| Formula | Symmetry | System | Functional | Change of the cell's net moment with one O atom added [μB] |
|---|---|---|---|---|
| niobium telluride Nb₃Te | Pm3̄n, #223 | point defect Oᵢ | r2SCAN | 0.00 |